First-principles data

Compound & Space group & Theory & Remark & Net moment [μB/formula unit] \\
\hline
BaWCu2 & P-3m1 & r2SCAN & the magnetic order is undecided & 0.0 \\
Sc$_{2}$SeS$_{2}$ & Immm & HSE06+D3 & - & 0.00 \\
Tl2TiS3 & Cmcm & r2SCAN+rVV10 & - & 0.00 \\
Ca$_{2}$ZrO$_{4}$ & P2$_{1}$/c & r2SCAN & - & 0.00 \\
CaBi$_{2}$GaO$_{6}$ & R3 & r2SCAN & - & 1.0 \\
BaFe$_{2}$ZrO$_{6}$ & P4/mmm & PBE & doubtful; another spin order may be lower & 4.06 \\
lanthanum diselenide (LaSe$_{2}$) & P2$_{1}$/c & r2SCAN & - & 0.00 \\
neodymium monotelluride (NdTe) & Fm$\bar{3}$m & LDA & other calculations of this phase find no net moment & 3.85 \\
AuV2S4 & Imm2 & r2SCAN & - & 0.00 \\
cobalt metaphosphate (CoP$_{2}$O$_{6}$) & C2/c & r2SCAN & other calculations of this phase find no net moment & 3.00 \\
hafnium germanate (HfGeO$_{4}$) & I4$_{1}$/a & r2SCANh & - & 0.00 \\
HfTi$_{2}$GeO$_{8}$ & C2 & r2SCAN & - & 0.00 \\
Ca$_{2}$MgRuO$_{6}$ & P2$_{1}$/c & r2SCAN & - & 2.0 \\
Fe2CoIr & P4/mmm & r2SCAN+rVV10 & - & 9.1 \\
zircon (ZrSiO$_{4}$) & - & r2SCAN0 & - & 0.00 \\
PtGe$_{2}$P$_{2}$ & P2$_{1}$/c & r2SCAN & - & 0.00 \\
Tl3Ga5O12 & Pc & r2SCAN+rVV10 & - & 0.00 \\
Y$_{5}$Ge$_{2}$O$_{12}$ & C2/m & r2SCAN & - & 1.00 \\
Rb$_{2}$GdYO$_{4}$ & P2/m & r2SCAN+rVV10 & - & 0.00 \\
MgScO(BO$_{3}$) & Pnma & r2SCAN & - & 0.00 \\
B2 CoFe & - & LDA & - & 4.40 \\
LiFe(SO4)F & P-1 & r2SCANh & the magnetic order is undecided & 0.00 \\
LiSc$_{4}$Al$_{3}$ & R$\bar{3}$m & r2SCAN & - & 0.00 \\
Mg2Ga2SeS4 & P-3m1 & r2SCAN+rVV10 & - & 0.00 \\
Ca2MnTeO6 & P21/c & HSE06 & - & 0.00 \\
TiW & Fd$\bar{3}$m & r2SCAN & - & 0.8 \\
Cd$_{3}$AsAt$_{3}$ & P3m1 & r2SCAN+rVV10 & - & 0.00 \\
Cr$_{7}$N & C2/m & r2SCAN & - & 0.00 \\
LaCoGe$_{3}$ & Cmmm & r2SCAN & - & 0.62 \\
Ca$_{5}$Ir$_{3}$S$_{9}$O$_{3}$ & P$\bar{6}$2m & r2SCAN & another spin order may be lower & 1.98 \\
ZnMnO(PO$_{4}$) & C2/c & r2SCAN+U & - & 0.00 \\
GdPdCd & P$\bar{6}$2m & r2SCAN & - & 7.5 \\